First-principles data

1. orthorhombic La₃Pt₄Al₄ (Immm, #71): r2SCAN reflectance at 450 nm 46 %, reflectance at 550 nm 46 %, reflectance at 633 nm 54 %, reflectance at 650 nm 55 %